Computed values

Zr2Ag2Al (P4/mbm), (301) surface / r2SCAN / surface energy: 1.47 J/m2
ScNi4Zn (F-43m), (111) surface, no spin / RPBE / surface energy: 1.61 J/m2
zirconium iron germanide ZrFe₆Ge₄ (R3̄m, No. 166), (0001) slab / r2SCAN / surface energy: 1.57 J/m2
Sc-Mg-Ir compound Sc₆MgIr₅ (Immm, No. 71), (123) slab / r2SCAN / surface energy: 1.72 J/m2
Hf₃SiN (Cmcm, No. 63), (131) slab / r2SCAN / surface energy: 2.13 J/m2
KV₂Mo₂O₈(AsO₄) (P2₁2₁2₁, No. 19), (101) slab / r2SCAN+rVV10 (remark: may be polar) / surface energy: 0.46 J/m2
epsilon-Fe₂O₃, (120) slab, outermost layer O (out of Fe₂O₄), subsurface a half layer of O, a half layer of Fe₂O₂, a half layer of Fe₄O₄, a half layer of Fe₂O₂, a half layer of O, Fe, Fe₂O₃ (out of Fe₂O₄) and O / r2SCAN+U / surface energy: 1.25 J/m2; vs expt.: Fe2O3 (R-3c): mean surface energy = 1.357 J/m²
Mn-Co compound Mn₃Co (P4₂/mnm, No. 136), (001) slab / r2SCAN / surface energy: 1.96 J/m2